Compound & Symmetry & Functional & Remark & Result \\
\hline
orthorhombic Hf$_3$PtN & Cmcm & Boltzmann equation in r2SCAN & without scattering by electrons; metallic, and in good metals electrons carry most of the heat; the lattice part leaves out scattering by electrons, so may be too high & ratio of κ$_L$ in the most conductive direction to that in the least conductive at 300 K (Boltzmann transport, r²SCAN) 1.64; lattice thermal conductivity along the least conductive direction at 300 K (BTE, r2SCAN) 4.17 W/m-K; r²SCAN-calculated mean κ$_{ph}$ at 300 K 5.81 W/m-K \\
orthorhombic Hf$_3$PdC & Cmcm & Boltzmann equation in r2SCAN & without scattering by electrons; metallic, and in good metals electrons carry most of the heat; the lattice part leaves out scattering by electrons, so may be too high & ratio of κ$_L$ in the most conductive direction to that in the least conductive at 300 K (Boltzmann transport, r²SCAN) 2.18; lattice thermal conductivity along the least conductive direction at 300 K (BTE, r2SCAN) 4.72 W/m-K; average κ$_L$ at 300 K (BTE, r2SCAN) 7.61 W/m-K \\